Calculated properties

DFT-PBE gives the Co-Ni-Be compound CoNi3Be4 (space group P4/mmm, #123) a formation energy from the elements of -0.46 eV atom⁻¹.